[vdW-DF2] GaAl3PAs3 (Cm), -0.5% biaxial strain in the (010) plane: calculated smallest direct gap = 1.021 eV
[DFT-HSE06] Cs2N3Br (P4/mbm), (100) surface, 9.4 Å film: calculated smallest direct gap = 4.794 eV
[TASK] Sn2HfSiO6 (R3), -3% biaxial strain in the (0001) plane: calculated smallest direct gap = 4.401 eV
[HSE06+D3(BJ)] C4 Cl6 (C2/m): calculated smallest direct gap = 5.649 eV, hole mass (harmonic mean over directions) = 2.173 m_e